Calculated properties

* La4Sb5Sr (Immm, no. 71): r²SCAN+rVV10 ε2^inter(0.5 eV) 17, ε2^inter(0.75 eV) 10, ε2^inter(1 eV) 10, ε2^inter(1.25 eV) 9.7, ε2^inter(1.5 eV) 8.5, ε2^inter(2 eV) 7.1
* Li3Cu3MnO8 (R-3m): r²SCAN+U energy above the hull (EAH) 61 meV/atom, theoretical density 4.76 g/cc
* LiO6ScSn2 (R3, no. 146), +2.4% [0001] uniaxial strain: ωB97X calculated band gap 9.06 eV
* YMg(100)/Sr2Si(001): r²SCAN+rVV10 with HSE06 band edges (remark: this method failed a lab check: a barrier's change between two metals on one substrate) ΦBn 0.194 eV, ΦBp 0.598 eV